TiVO₄ (No. 119) by PET-OMat-S (machine-learned potential) → unit-cell volume 139.3 Å³, number of formula units Z 2
Ta₃MoO₆ (No. 146) by r2SCAN meta-GGA → unit-cell volume (hexagonal axes, 30 atoms) 338.0 Å³, volume per atom 11.27 Å³